Task: estimate the r²SCAN with HSE06 band edges result for interstitial Te in TeO3 (R-3c).
Answer: transition level above valence band (+6/+5) 0.58 eV, transition level below conduction band (+6/+5) 2.35 eV, transition level above valence band (+5/+4) 0.58 eV and transition level below conduction band (+5/+4) 2.35 eV

Task: estimate the DD-RSH-CAM result for F on O's site in Ca2ZrTiSi2O10 (P-1) (site 2i at 0.39 0.24 0.57) (remark: further charges may be stable).
Answer: transition level above valence band (+1/0) 4.62 eV and transition level below conduction band (+1/0) 2.32 eV

Q: What does r²SCAN+rVV10 with HSE06 band edges give for a Zn vacancy in magnesium mercury zinc selenide (Mg$_2$HgZnSe$_4$) (#121) (remark: further charges may be stable)?
A: The transition level above valence band (+2/0) is 0.51 eV, the transition level below conduction band (+2/0) is 1.62 eV, the transition level above valence band (-1/-2) is 1.14 eV and the transition level below conduction band (-1/-2) is 0.99 eV.

Q: What does r²SCAN+rVV10 with HSE06 band edges give for a substitutional Dy impurity at the Sr site in SrMg$_2$Bi$_2$ intermetallic (#164) (remark: 4f levels left out)?
A: The transition level above valence band (+1/0) is 1.12 eV and the transition level below conduction band (+1/0) is 0.00 eV.